Q: What does Tersoff (force field) give for ordered Ge0.625Si0.375 (space group Pm, No. 6) (+2.4% biaxial strain in the (001) plane)?
A: The lowest zone-centre optic mode frequency (negative when imaginary) is 113.1 cm⁻¹.

Task: estimate the r2SCAN+rVV10 with HSE06 band edges result for a cesium interstitial in CsTmS2 (space group R-3m, No. 166) (in the growth that favours it most).
Answer: defect formation enthalpy with the Fermi energy at midgap 2.53 eV

Task: estimate the r2SCAN with HSE06 band edges result for a phosphorus-on-oxygen antisite defect in Ba3(BO3)P (space group P63/mmc, No. 194) (remark: further charges may be stable).
Answer: E_CBM - E(+/3+) 2.15 eV, E(-/+) - E_VBM 0.92 eV and E_CBM - E(-/+) 1.35 eV

Task: estimate the DFT-r2SCAN result for RbNa2PbF8 (space group P2/m, No. 10).
Answer: magnetic moment 0.00 μB per atom